Calculated properties

Formula  Space group  Theory  Result
ScCdAlO4  R3m  DFT-LDA  unit cell volume (hexagonal axes) 239.4 Å³; number of formula units Z 3
GdHBr2  P63/mmc  rVV10  volume of the conventional unit cell (Z = 2) 183.5 Å³
Al₃BP₃As  Pmm2  PET-OMAD-S (machine-learned potential)  unit cell volume 297.2 Å³; number of atoms in the cell 16
LuYN2  R-3m  r2SCAN meta-GGA  unit cell volume (hexagonal axes) 167.6 Å³; number of formula units Z 3
hafnium titanate (HfTiO₄)  P-42₁m  SevenNet-0 (machine-learned potential)  volume of the conventional unit cell (12 atoms) 140.5 Å³; volume per atom 11.71 Å³
spinel cobalt(II) chromite  Fd-3m  r2SCAN meta-GGA  volume of the conventional unit cell 575.7 Å³; number of formula units Z 8; volume per atom 10.28 Å³
ZnBeTeS  Pm  r2SCAN+SOC  volume of the conventional unit cell (8 atoms) 167.7 Å³
SiO₄Se  Pna2₁  r2SCAN+rVV10  cell volume V (Z = 4) 346.8 Å³